Computed values

Cu2HfTe3 (space group C2/m), Mg on Cu's site, site 4i at 0.05 0 0.15, in the growth that favours it most by r²SCAN with HSE06 band edges => formation energy with Fermi level at valence band top (charge +1) 0.83 eV, formation energy with Fermi level at valence band top (charge 0) 1.32 eV
AgCu₂TaSe₄ (space group P-42m), Cu_Ta, in the growth that favours it most by r²SCAN+rVV10 with HSE06 band edges => formation energy with Fermi level at valence band top (charge -2) 4.67 eV, formation energy with Fermi level at valence band top (charge -3) 6.93 eV, formation energy with Fermi level at valence band top (charge -4) 9.82 eV
ZnSe₂O₅ (space group Pbcn), C_O, site 4c at 0 0.43 0.25, in equilibrium with the phases into which the crystal would decompose by r²SCAN with HSE06 band edges (remark: further charges may be stable) => formation energy with Fermi level at valence band top (charge -2) 11.02 eV
Na₂HfSi₂O₇ (space group P-1), P_Si, site 2i at 0.19 0.56 0.66, in the growth that favours it most by r²SCAN with HSE06 band edges => formation energy with Fermi level at valence band top (charge +1) -3.48 eV, formation energy with Fermi level at valence band top (charge -1) 6.34 eV
roquesite (CuInS₂), Cu_In, in the growth that favours it most by r²SCAN with HSE06 band edges => formation energy with Fermi level at valence band top (charge -2) 2.25 eV
BiAuO₃ (space group Pnma), V_O, site 8d at 0.12 0.55 0.69, in equilibrium with the phases into which the crystal would decompose by r²SCAN+rVV10 with HSE06 band edges (remark: further charges may be stable) => formation energy with Fermi level at valence band top (charge +2) 1.60 eV, formation energy with Fermi level at valence band top (charge +1) 0.74 eV, formation energy with Fermi level at valence band top (charge 0) 1.58 eV
MoS₂ (space group P6₃/mmc), Hᵢ, in the growth that favours it most by r²SCAN+rVV10 with HSE06 band edges (remark: The perfect crystal gains by a distortion that a defect or a carrier set off in another calculation, so it is probably unstable at 0 K, and these numbers are for the undistorted form) => formation energy with Fermi level at valence band top (charge +1) 0.95 eV, formation energy with Fermi level at valence band top (charge 0) 2.22 eV, formation energy with Fermi level at valence band top (charge -1) 3.64 eV
zinc-blende InP, Al_In, in the growth that favours it most by r²SCAN+rVV10 with HSE06 band edges => formation energy with Fermi level at valence band top (charge 0) 0.10 eV
Ca2BiVO6 (space group Cmc21), Ca on Bi's site, in the growth that favours it most by r²SCAN with HSE06 band edges => formation energy with Fermi level at valence band top (charge -1) 2.00 eV
Bi2GeO5 (space group Cmc21), Cl on O's site, site 8b at 0.1 0.17 0.41, in the growth that favours it most by r²SCAN with HSE06 band edges => formation energy with Fermi level at valence band top (charge +1) -0.10 eV, formation energy with Fermi level at valence band top (charge -1) 5.17 eV
monoclinic BaSi₂O₅, Oᵢ, in the growth that favours it most by r²SCAN with HSE06 band edges => formation energy with Fermi level at valence band top (charge +1) 1.12 eV, formation energy with Fermi level at valence band top (charge 0) 2.51 eV, formation energy with Fermi level at valence band top (charge -1) 5.50 eV, formation energy with Fermi level at valence band top (charge -2) 8.77 eV
Cu2ZnSiTe2S2 (space group C2), interstitial H, in the growth that favours it most by r²SCAN with HSE06 band edges => formation energy with Fermi level at valence band top (charge +1) 1.16 eV, formation energy with Fermi level at valence band top (charge -1) 2.42 eV
chalcopyrite-type CuPN₂, Zn_Cu, in equilibrium with the phases into which the crystal would decompose by r²SCAN with HSE06 band edges => formation energy with Fermi level at valence band top (charge +1) -0.20 eV, formation energy with Fermi level at valence band top (charge 0) 3.03 eV
HgZn₂S₃ (space group Fdd2), V_Hg, in the growth that favours it most by r²SCAN with HSE06 band edges => formation energy with Fermi level at valence band top (charge +4) 0.88 eV, formation energy with Fermi level at valence band top (charge +2) 1.21 eV, formation energy with Fermi level at valence band top (charge +1) 2.42 eV, formation energy with Fermi level at valence band top (charge 0) 2.12 eV, formation energy with Fermi level at valence band top (charge -1) 2.85 eV, formation energy with Fermi level at valence band top (charge -2) 3.67 eV
Sr5SeS4 (space group C2/m), Sr vacancy, site 2a at 0 0 0, in the growth that favours it most by r²SCAN+rVV10 with HSE06 band edges => formation energy with Fermi level at valence band top (charge -2) 4.66 eV
Mg₃SeS₂ (space group Immm), V_Mg, site 2a at 0 0 0, in the growth that favours it most by r²SCAN with HSE06 band edges (remark: further charges may be stable) => formation energy with Fermi level at valence band top (charge +2) 1.50 eV, formation energy with Fermi level at valence band top (charge 0) 2.65 eV, formation energy with Fermi level at valence band top (charge -1) 2.72 eV, formation energy with Fermi level at valence band top (charge -2) 3.62 eV
Na₃Ag₃W₂O₆F₆ (space group R-3), V_Na, site 3a at 0 0 0, in equilibrium with the phases into which the crystal would decompose by r²SCAN with HSE06 band edges (remark: further charges may be stable) => formation energy with Fermi level at valence band top (charge 0) 0.76 eV, formation energy with Fermi level at valence band top (charge -1) 1.91 eV
CdZnGe2P4 (space group I-4), Tm on Cd's site, in the growth that favours it most by r²SCAN with HSE06 band edges => formation energy with Fermi level at valence band top (charge +1) 1.06 eV, formation energy with Fermi level at valence band top (charge 0) 2.75 eV, formation energy with Fermi level at valence band top (charge -1) 4.69 eV, formation energy with Fermi level at valence band top (charge -2) 6.71 eV, formation energy with Fermi level at valence band top (charge -3) 8.80 eV
Ge₅Si₁₁ (space group Cm), N_Ge, site 2a at 0.53 0 0.61, in the growth that favours it most by r²SCAN with HSE06 band edges => formation energy with Fermi level at valence band top (charge +1) 3.59 eV, formation energy with Fermi level at valence band top (charge 0) 3.68 eV, formation energy with Fermi level at valence band top (charge -1) 4.40 eV
Mg₂ZnSeS₂ (space group Cmc2₁), V_S, in the growth that favours it most by r²SCAN with HSE06 band edges => formation energy with Fermi level at valence band top (charge +2) -1.48 eV, formation energy with Fermi level at valence band top (charge +1) 0.62 eV, formation energy with Fermi level at valence band top (charge 0) 2.32 eV, formation energy with Fermi level at valence band top (charge -1) 6.01 eV, formation energy with Fermi level at valence band top (charge -2) 10.20 eV
Sr4As2O (space group I4/mmm), Sr vacancy, site 4c at 0 0.5 0, in the growth that favours it most by r²SCAN+rVV10 with HSE06 band edges (remark: further charges may be stable) => formation energy with Fermi level at valence band top (charge -1) 2.38 eV, formation energy with Fermi level at valence band top (charge -2) 2.80 eV
chalcopyrite-type ZnGeP₂, Pᵢ, in the growth that favours it most by r²SCAN with HSE06 band edges => formation energy with Fermi level at valence band top (charge +3) 3.37 eV, formation energy with Fermi level at valence band top (charge +2) 2.73 eV, formation energy with Fermi level at valence band top (charge +1) 2.52 eV, formation energy with Fermi level at valence band top (charge 0) 3.40 eV, formation energy with Fermi level at valence band top (charge -1) 4.40 eV, formation energy with Fermi level at valence band top (charge -2) 6.92 eV
double perovskite Ba₂YSbO₆, V_Ba, in the growth that favours it most by r²SCAN with HSE06 band edges (remark: further charges may be stable) => formation energy with Fermi level at valence band top (charge +2) 4.62 eV, formation energy with Fermi level at valence band top (charge -1) 4.71 eV, formation energy with Fermi level at valence band top (charge -2) 5.50 eV
MgSO4 (space group Pnma), interstitial Li, in the growth that favours it most by r²SCAN with HSE06 band edges (remark: further charges may be stable) => formation energy with Fermi level at valence band top (charge +1) -2.96 eV